DFT results

Q: What does r2SCAN with spin–orbit coupling give for free carriers (electrons) in platinum bismuth selenide Pt3Bi2Se2 (No. 199) (remark: The undoped crystal's own electrons and holes change the coefficient by 10 μV/K or more up to 10²¹ per cm³ at 300 K, up to 10²¹ at 600 K and up to 10²¹ at 900 K, and the second set's often at heavier doping and lower temperature too. Those values hang on the overlap, and on giving electrons and holes the same relaxation time. r2SCAN can close a real gap. HSE06 gives these bands no gap)?
A: The Seebeck coefficient at room temperature and a carrier concentration of 1e+18 cm⁻³ is -7 μV K⁻¹, the Seebeck coefficient at room temperature and a carrier concentration of 1e+19 cm⁻³ is -7 μV K⁻¹, the Seebeck coefficient at room temperature and a carrier concentration of 1e+20 cm⁻³ is -7 μV K⁻¹ and the Seebeck coefficient at room temperature and a carrier concentration of 1e+21 cm⁻³ is -3 μV K⁻¹.

Q: What does r2SCAN+rVV10 give for Sr8Sb5At (No. 82)?
A: The nearest-neighbour bond length d(Sr–Sb) is 3.26 Å and the nearest-neighbour bond length d(Sr–At) is 3.50 Å.

Q: What does r2SCAN give for intermetallic LaPtCu (No. 187)?
A: The bare plasma frequency ωpl is 3.82 eV, the Fermi velocity vF (rms) is 4.75 ×10⁵ m/s, the λ × ρ0 is 17.3 ×10⁻¹⁶ Ω m², the ωp,min is 3.35 eV, the largest principal plasma frequency is 4.04 eV and the product of resistivity and electron mean free path along the most favourable axis is 15.6 ×10⁻¹⁶ Ω m².

Task: estimate the r2SCAN result for Sm(SO4)(OH) (No. 14).
Answer: elastic tensor component C11 160 GPa, elastic tensor component C12 48.9 GPa, elastic tensor component C13 86.7 GPa, elastic tensor component C22 174 GPa, elastic tensor component C23 70.3 GPa and elastic tensor component C33 107 GPa

Q: What does evGW0@r2SCAN give for Al3PAsSb (C222)?
A: The calculated lowest direct bandgap is 1.688 eV.

Q: What does HSEsol give for cubic double perovskite Sr2AlTaO6?
A: The calculated VBM–CBM gap is 5.2 eV.

Q: What does r2SCAN give for the calcium terbium copper selenide CaTbCuSe3 (No. 63)?
A: The effective mass of holes in the c direction is 0.51 m0, the mh* (∥ a) is 1.1 m0 and the mh* (∥ b) is 2.1 m0.

Q: What does r2SCAN+rVV10 give for the SrS(100)/Sc2O3(100) interface?
A: The work of separation is 1.27 J/m², the minimum atom–atom distance between film and substrate is 2.36 Å and the interface dipole potential is 0.862 eV.